First-principles data

| crystal | space group | theory | remark | result | expt. |
|---|---|---|---|---|---|
| Bi2S3 | P-3m1 | optB88-vdW | - | density 6.30 g/cm³; energy above competing phases 19 meV/atom | Bi2S3 (bismuthinite, Pnma): density = 6.78 g/cm³ (natural mineral) |
| Ra2Sc2O5 | Pbam | DFT (r2SCAN) | - | density 6.98 g/cm³; energy above competing phases 22 meV/atom; cohesive energy 6.12 eV/atom | - |
| SbAsP2 | Cm | r2SCAN+D3(BJ) | - | density 4.256 g/cm³; mean distance to the nearest neighbour 2.420 Å; lattice constant a 6.195 Å; lattice constant b 10.73 Å; lattice constant c 9.109 Å; β of the conventional cell 90.44 ° | - |
| Ca2MgS3 | C2/m | DFT (r2SCAN) | - | density 2.62 g/cm³; energy above competing phases 35 meV/atom; cohesive energy 4.62 eV/atom | - |
| L12 Pt3Pb | Pm-3m | DFT (r2SCAN) | - | density 19.16 g/cm³; energy above competing phases 41 meV/atom; cohesive energy 5.06 eV/atom; states at Fermi level 0.29 per eV per atom | - |
| Sc3Ga4Si2 | P-62m | DFT (r2SCAN) | - | density 5.013 g/cm³; mean distance to the nearest neighbour 2.571 Å; lattice constant a 6.823 Å; lattice constant c 3.861 Å; mean distance from the Ga site to its first shell of neighbours 2.871 Å | - |
| Y2Au4Ga3Ge | P-4m2 | DFT (r2SCAN) | - | density 10.5 g/cm³ | - |
| BiTi2O6 | P-1 | r2SCAN+rVV10 | - | density 6.04 g/cm³; energy above competing phases 18 meV/atom; cohesive energy 5.92 eV/atom | - |
| SnNbF6 | P21/c | r2SCAN+rVV10 | - | density 4.68 g/cm³; energy above competing phases -8 meV/atom; cohesive energy 4.95 eV/atom | - |
| Si–Li–O glass (26.7 at.% Si, 13.2 at.% Li and 60.1 at.% O) | - | r2SCAN+rVV10 | a learned potential made the glass | density 2.35 g/cm³ | - |
| Nb–Ti–Si–O glass (14.5 at.% Nb, 11.7 at.% Ti, 4.6 at.% Si and 69.1 at.% O) | - | r2SCAN+rVV10 | a learned potential made the glass | density 3.86 g/cm³ | - |
| HfFe6Al6 | Immm | DFT (r2SCAN) | - | density 6.35 g/cm³; energy above competing phases -15 meV/atom; cohesive energy 4.63 eV/atom; states at Fermi level 0.41 per eV per atom | - |
| Ti6MnGe | Pmmn | DFT (r2SCAN) | - | density 5.24 g/cm³; energy above competing phases 56 meV/atom; cohesive energy 4.63 eV/atom; states at Fermi level 0.76 per eV per atom | - |
| Sc7S8 | Fm-3m | DFT (r2SCAN) | - | density 3.38 g/cm³; energy above competing phases 0 meV/atom; cohesive energy 5.64 eV/atom; states at Fermi level 0.39 per eV per atom | - |
| ZnSnSiO5 | Pnna | r2SCAN+rVV10 | - | density 4.50 g/cm³; energy above competing phases 271 meV/atom; cohesive energy 5.06 eV/atom | - |
| SrAl2S2Se2 | Cccm | hybrid DFT (HSE06) | - | density 3.387 g/cm³; mean distance to the nearest neighbour 2.430 Å; lattice constant a 6.092 Å; lattice constant b 10.78 Å; lattice constant c 10.86 Å; mean distance from Sr to its 8 nearest neighbours 3.217 Å | - |
| Er2C2Te | C2/c | hybrid DFT (HSE06) | - | density 8.36 g/cm³; energy above competing phases 16 meV/atom | - |
| Cs2TlVSe4 | Fddd | r2SCAN+rVV10 | - | density 4.58 g/cm³; energy above competing phases 41 meV/atom; cohesive energy 3.50 eV/atom | - |
| LaMo6Se4S4 | P1 | r2SCAN+rVV10 | - | density 6.49 g/cm³; energy above competing phases 6 meV/atom; cohesive energy 5.24 eV/atom; states at Fermi level 0.49 per eV per atom | - |
| amorphous Si61La32Al7 oxide | - | a learned potential | - | density 3.711 g/cm³; number density 67.875 atoms/nm³; mean coordination of the cations 5.000 | - |
| Bi–La–Si–O glass (23.7 at.% Bi, 9.7 at.% La, 5.4 at.% Si and 61.1 at.% O) | - | r2SCAN+rVV10 | a learned potential made the glass | density 7.285 g/cm³; Young's modulus 49.170 GPa; mean coordination of the cations 5.234; mean bond length 2.268 Å; formation energy -2.189 eV/atom | - |
| Ba2Ag3InGe4 | P-4m2 | DFT (r2SCAN) | - | density 7.02 g/cm³ | - |
| WGaSi | Cmce | DFT (r2SCAN) | - | density 9.49 g/cm³; energy above competing phases 188 meV/atom; cohesive energy 5.17 eV/atom; states at Fermi level 0.35 per eV per atom | - |
| ScHfNb2C4 | R-3m | DFT (r2SCAN) | - | density 8.04 g/cm³; energy above competing phases -3 meV/atom; states at Fermi level 0.22 per eV per atom | - |
| CsAg3Se2 | C2/m | r2SCAN+rVV10 | - | density 6.65 g/cm³; energy above competing phases -20 meV/atom; cohesive energy 3.15 eV/atom | - |
| La2Os | Pnma | DFT (r2SCAN) | - | density 9.36 g/cm³; energy above competing phases 7 meV/atom; cohesive energy 5.51 eV/atom; states at Fermi level 0.61 per eV per atom | - |
| AgGeTe glass (atomic ratio Ag:Ge:Te = 6:20:74) | - | r2SCAN+rVV10 | a learned potential made the glass | density 5.825 g/cm³; Young's modulus 23.369 GPa; mean coordination 2.867; mean bond length 2.782 Å; formation energy 0.075 eV/atom | - |
| Cs2W2O7 | P-1 | DFT (r2SCAN) | - | density 5.12 g/cm³; energy above competing phases 65 meV/atom; cohesive energy 5.69 eV/atom | - |
| MgCd2BeTe4 | I-4 | r2SCAN+rVV10 | - | density 5.19 g/cm³; energy above competing phases 20 meV/atom; cohesive energy 2.91 eV/atom | - |
| Ag2Ga2TeSe3 | C2 | r2SCAN+rVV10 | - | density 5.79 g/cm³; energy above competing phases 12 meV/atom; cohesive energy 3.33 eV/atom | - |
| LaScC2 | Pm | r2SCAN+rVV10 | - | density 4.92 g/cm³; energy above competing phases 164 meV/atom; cohesive energy 6.27 eV/atom; states at Fermi level 0.38 per eV per atom | - |
| Zr3Co8Cu | R3m | DFT (r2SCAN) | - | density 8.37 g/cm³; energy above competing phases 47 meV/atom; cohesive energy 5.07 eV/atom; states at Fermi level 0.97 per eV per atom | - |